First-principles data

With GGA-PBE, we obtain for B2 TiZn [Pm-3m] a conventional cell volume of 31.03 Å³ and a number of atoms in the cell of 2.
With MS0, we obtain for Cs₃BAs₂ [C2/c, monoclinic] a volume of the unit cell of 975.8 Å³, a number of atoms in the cell of 24 and a volume per atom of 40.66 Å³.
With GGA-PBEsol, we obtain for RbIO₃ (rubidium iodate) [R3m, rhombohedral] a cell volume V (hexagonal axes) of 269.9 Å³, a number of formula units Z of 3 and a volume per atom of 17.99 Å³.
Calculations on NiGeF₆ [R3̄, rhombohedral] with r²SCAN yield a cell volume (hexagonal axes) of 274.6 Å³ and a number of formula units Z of 3.